| formula | symmetry | observed | method | result |
|---|---|---|---|---|
| YZr4Zn5 | No. 123 | - | r2SCAN | shear modulus G 48.7 GPa; tensile modulus 126 GPa; Poisson's coefficient ν 0.29; density 6.79 g/cm3; bulk modulus −V(∂P/∂V) 102 GPa; universal anisotropy factor A_U 1.1 |
| TaNb2AuC2S | P3m1 | - | r2SCAN | shear modulus G 77 GPa; tensile modulus 201 GPa |
| La2Al2Se | No. 166 | - | r²SCAN+rVV10 | shear modulus G 46.1 GPa; tensile modulus 113 GPa; Poisson's coefficient ν 0.22; density 5.11 g/cm3; bulk modulus −V(∂P/∂V) 65.9 GPa; universal anisotropy factor A_U 0.72 |
| AgHg2InTe4 | No. 121 | - | r²SCAN+rVV10 | shear modulus G 13 GPa; tensile modulus 36 GPa |
| BiCu3Ni4O12 | No. 204 | - | r²SCAN+U | shear modulus G 90.9 GPa; tensile modulus 237 GPa; Poisson's coefficient ν 0.30; density 7.25 g/cm3; bulk modulus −V(∂P/∂V) 201 GPa; universal anisotropy factor A_U 0.00 |
| CaTi2Rh3 | No. 123 | - | r2SCAN | shear modulus G 53.0 GPa; tensile modulus 140 GPa; Poisson's coefficient ν 0.32; density 7.43 g/cm3; bulk modulus −V(∂P/∂V) 131 GPa; universal anisotropy factor A_U 0.28 |
| zinc hexafluorostannate (ZnSnF6) | No. 148 | - | r2SCAN | shear modulus G 28 GPa; tensile modulus 61 GPa |
| Zr3Mn8Al | No. 8 | - | r2SCAN | shear modulus G 63.0 GPa; tensile modulus 146 GPa; Poisson's coefficient ν 0.16; density 6.41 g/cm3; bulk modulus −V(∂P/∂V) 71.1 GPa; universal anisotropy factor A_U 0.14 |
| Nb12SnSb3 | No. 47 | - | r2SCAN | shear modulus G 76.1 GPa; tensile modulus 200 GPa; Poisson's coefficient ν 0.31; density 8.98 g/cm3; bulk modulus −V(∂P/∂V) 179 GPa; universal anisotropy factor A_U 0.27 |
| SrNi(SO4)2 | No. 148 | - | r²SCAN+U | shear modulus G 43.3 GPa; tensile modulus 107 GPa; Poisson's coefficient ν 0.24; density 4.04 g/cm3; bulk modulus −V(∂P/∂V) 66.6 GPa; universal anisotropy factor A_U 0.53 |
| 2H-molybdenum disulfide | No. 194 | Young's modulus 330 GPa (suspended thin sheets, average) | r²SCAN+rVV10 | shear modulus G 40 GPa; tensile modulus 97 GPa |
| Nb4VO12 | No. 1 | - | r²SCAN+U | shear modulus G 57 GPa; tensile modulus 142 GPa |